Calculated properties

r²SCAN gives Fe$_2$La$_7$Li$_3$O$_{16}$ (space group Cm, #8) a net moment of 0.00 μB/atom.
r2SCAN+rVV10 with HSE06 band edges gives cubic MgO(100) covered by cubic TaIr$_3$(100) (remark: this method failed a lab check: a barrier's change between two metals on one substrate) an electron barrier of 2.80 eV and a hole barrier of 3.89 eV.
r2SCAN+U+rVV10 gives C$_4$H$_{17}$MnN$_3$O$_{10}$S (space group P$\bar{1}$, #2) a mean Bader basin volume (N) of 15.4 Å³, a mean Bader basin volume (H) of 2.7 Å³, a mean Bader basin volume (Mn) of 10.2 Å³, a mean Bader basin volume (C) of 8.7 Å³, a mean Bader basin volume (O) of 18.3 Å³ and a mean Bader basin volume (S) of 3.6 Å³.
HSE06 gives La$_2$N$_2$Ni$_2$SiSn (space group P4mm, #99) a bulk modulus of 129 GPa.